First-principles data

Within DFT (r2SCAN), rock-salt GeS (Fm-3m) is found to have a unit cell volume of 156.4 Å³ and a number of formula units Z of 4.
Within RPBE, trigonal CdPbSeTe (P3m1) is found to have a unit cell volume of 164.5 Å³ and a number of atoms in the cell of 4.